Calculations on GaIn2K3O6 (space group C2/m) with DFT (r2SCAN) yield a conduction-band effective mass of 0.32 mₑ.

Calculations on IrHf3N (space group Cmcm) with DFT (r2SCAN) yield an elastic constant C44 of 93.9 GPa, an elastic constant C55 of 128 GPa and an elastic constant C66 of 129 GPa.

With r2SCAN+U, we obtain for TlVS2O8 (space group R-3) a main component V_zz of the EFG tensor at Tl of 7.71 ×10²¹ V/m², an EFG asymmetry (Tl) of 0.00, a main component V_zz of the EFG tensor at V of 7.51 ×10²¹ V/m², an EFG asymmetry (V) of 0.00, a V quadrupolar coupling constant C_Q (absolute value) of 9.45 MHz and a highest zero-field quadrupole resonance frequency of the V nuclei of 2.02 MHz.

Calculations on C3H4KN9O3 (space group P-1) with r2SCAN+rVV10 yield a minimum O–H interatomic distance of 0.98 Å, a minimum C–H interatomic distance of 1.09 Å, a minimum O–N interatomic distance of 1.22 Å, a minimum N–N interatomic distance of 1.31 Å, a minimum C–N interatomic distance of 1.32 Å and a minimum K–O interatomic distance of 2.74 Å.

With r2SCAN+SOC, we obtain for negative charge carriers (e⁻) in Bi3AsSe3 (space group P2_1/m) (remark: The undoped crystal's own electrons and holes change the coefficient by 10 μV/K or more up to 10¹⁹ per cm³ at 300 K, up to 10¹⁹ at 600 K and up to 10²⁰ at 900 K, and the second set's often at heavier doping and lower temperature too. Those values hang on the gap, and on giving electrons and holes the same relaxation time. r2SCAN usually makes a gap too narrow. HSE06 gives these bands a gap of 0.04 eV) a (S²σ/τ)_max at T = 300 K of 9.8 ×10¹⁰ W/(m K² s), a (S²σ/τ)_max at T = 600 K of 30 ×10¹⁰ W/(m K² s) and a (S²σ/τ)_max at T = 900 K of 54 ×10¹⁰ W/(m K² s).

Calculations on SnTl2F6 (space group P-3m1) with the RPA on formation and cohesion (on r2SCAN's orbitals) (remark: from white Sn) yield a formation energy E_f at the RPA level of -2.39 eV per atom.

With r2SCAN+rVV10, we obtain for wurtzite CdS a gravimetric heat capacity (T = 300 K) of 0.321 J g⁻¹ K⁻¹.

Calculations on Mg2Rb3Cl7 (space group I4/mmm) with r2SCAN+rVV10 yield an atomic volume of 26.6 Å³ per atom.

Calculations on AlSrSiP3 (space group P2_1) with DFT-PBEsol yield a direction-averaged optical dielectric constant of 9.305 and an orientationally averaged refractive index in the long-wavelength limit of 3.050.

Calculations on Bi4Ag2PdLa2 (space group P2_1/m) with r2SCAN+rVV10 yield a net magnetic moment μ of 0.00 μB/atom.

Calculations on the 2D heterostructure WSi2N4/Bi2Se3 with r2SCAN+rVV10 (remark: unreliable, as it has next to no gap) yield an E_b of 16.09 meV/Å² and a dipole-induced potential step at the interface of -0.128 eV.

Calculations on ordered ZrAs0.2P0.8 (space group Immm) with DFT (r2SCAN) yield a (ρλ)_max (worst transport axis) of 13.6 ×10⁻¹⁶ Ω m².

Calculations on AlGeSe3 (space group P-31m) (for T = 300 K) with r2SCAN+rVV10 yield a phonon frequency below which 50% of the heat is carried for a grain size of 100 nm of 54 cm^-1 and a phonon frequency below which 90% of the heat is carried for a grain size of 100 nm of 102 cm^-1.

With DFT (r2SCAN), we obtain for GaZnHf2 (space group Amm2) a lightness (L*) of 71, an a* value of 0.00, a yellowness (b*) of 6 and a CIELAB chroma of 6.

With DFT (r2SCAN), we obtain for Ni5Hf (space group Cmmm) a DOS at the Fermi level (SOC included) of 0.98 per eV per atom and an E_coh with spin-orbit coupling of 5.06 eV per atom.

Calculations on Sc3P2Se (space group I4/mmm) with DFT (r2SCAN) yield an imaginary part of the interband dielectric function at 0.5 eV of 3.5, an imaginary part of the interband dielectric function at 0.75 eV of 1.5, an imaginary part of the interband dielectric function at 1 eV of 0.91, an imaginary part of the interband dielectric function at 1.25 eV of 3.1, an imaginary part of the interband dielectric function at 1.5 eV of 5.5 and an imaginary part of the interband dielectric function at 2 eV of 7.7.

With DFT (r2SCAN), we obtain for Mg2CdZr (space group P4/mmm) a mean density of states in a window of roughly ±0.2 eV centred on E_F of 0.751 states/eV per atom and a mean magnitude of the group velocity on the Fermi surface of 3.983 10⁵ m/s.

Calculations on AlIr2Mo (space group P4/mmm) with DFT-PBEsol yield an atomic volume of 14.0 Å³ per atom.

With DFT (r2SCAN), we obtain for GaCuIrNi (space group Pmmm) a hyperbolic window width of 0.00 eV and an average imaginary part of the interband relative permittivity (800–2500 nm) of 39.

With HISS+SOC, we obtain for the (001) TlBeBr3 surface (space group C2/m) (d_slab = 5.4 Å) a valence band maximum below the vacuum level of 7.68 eV.

With DFT (r2SCAN), we obtain for Li2Cu2ZrS4 (space group C2/m) an E_g (r2SCAN, no SOC) of 0.32 eV.

Calculations on GaInS2Se (space group Cmc2_1) (-0.75% axial strain in the [010] direction) with r2SCAN+rVV10 yield a theoretical minimum vertical band gap of 2.034 eV.

Calculations on Sb8Te3 (space group R-3m) with r2SCAN+rVV10 yield a density ρ of 6.48 g/cm³, an E_hull (compound itself excluded from the hull) of 4 meV atom⁻¹, an energy of cohesion of 2.77 eV per atom and a density of states at the Fermi energy of 0.06 per eV per atom.

Calculations on Cr2Ba3O8 (space group C2) with r2SCAN+U yield a conduction-band effective mass of 13.00 mₑ.